1. Mg3VO4 in Pm-3m: the spin-polarised Bethe-Salpeter equation (on G0W0's levels from HSE06) lowest crystal-field (d-d) exciton energy calculated with the BSE 1.47 eV